Calculated properties

monoclinic NpSr₂Tl₃S₆ (space group #12) by r2SCAN+rVV10 => heat of formation -1.4 eV per atom
tetragonal AgCs₅O₂Te (space group #123) by GGA-PBEsol => heat of formation -1.0 eV per atom